Calculated properties

Calculations on hexagonal Na3Ca3Sb2Bi (space group P-62m) with DFT (PBEsol) yield a unit-cell volume (9 atoms) of 258.4 Å³ and a volume per atom of 28.71 Å³.